DFT results

r2SCAN+rVV10 gives Pd$_{2}$PtSe$_{6}$ (C2/m) an interband absorption edge of 0.42 eV, a solar absorptance at zero transmittance of 50 %, a visible light transmittance of a 10 nm film of 22 %, a spectral width of the hyperbolic regime of 0.00 eV and an average interband ε₂ between 800 and 2500 nm of 14.